At the MACE-MPA-0 (machine-learned potential) level, tetragonal BaPbZr2O6 (P4/mmm, #123) shows a unit-cell volume (10 atoms) of 151.7 Å³ and a volume per atom of 15.17 Å³. According to r2SCAN+D3(BJ), Ga4Se3S (P3m1) has a cell volume V of 189.8 Å³ and a number of formula units Z of 1. According to DFT-HSE06, monoclinic Mg4SnTe4Se (Cm, #8) has a unit-cell volume (Z = 2) of 678.6 Å³ and a volume per atom of 33.93 Å³. At the DFT-r2SCAN level, tetragonal MgCrO4 (I41/a, #88) shows a unit cell volume (24 atoms) of 248.9 Å³. At the DFT (LDA) level, LiYbAu2P2 (P-3m1) shows a unit-cell volume (Z = 1) of 101.2 Å³. According to r2SCANh, trigonal BaInReO6 (P-31c, #163) has a cell volume (18 atoms) of 284.8 Å³. According to mBEEF, tetragonal WAl2Cu (P4/mmm, #123) has a cell volume (4 atoms) of 55.33 Å³ and a volume per atom of 13.83 Å³. According to rev-vdW-DF2, trigonal Zr2NbSn2Se10 (P3m1, #156) has a volume of the conventional unit cell (15 atoms) of 373.6 Å³. According to r2SCAN+SOC, cubic TiIrZnCu (F-43m, #216) has a cell volume of 222.0 Å³ and a number of formula units Z of 4. At the DFT-r2SCAN level, tetragonal Ca12Ni2Pb3 (I4/mmm, #139) shows a unit cell volume (34 atoms) of 1048 Å³ and a volume per atom of 30.83 Å³. At the r2SCAN+U level, CoBrCl (Pmn21) shows a unit cell volume (6 atoms) of 134.4 Å³ and a volume per atom of 22.40 Å³. At the MACE-MPA-0 (machine-learned potential) level, half-Heusler ScAuSn (F-43m) shows a cell volume of 278.8 Å³, a number of atoms in the cell of 12 and a volume per atom of 23.23 Å³.